{"compound": "monoclinic La₂AlIn₃Te₆", "space_group": "Cm", "method": "PET-OMat-S (machine-learned potential)", "remark": "doubtful: the cell and its end members may not have kept one structure", "energy relative to the composition-weighted average of LaInTe₂ and AlInTe₂ in their R3m forms [meV per atom]": 47.49}